Simulation summary

intermetallic Ag$_4$Zn$_4$In (I4/mmm)
functional: r2SCAN meta-GGA
computed energy gap: 0.00 eV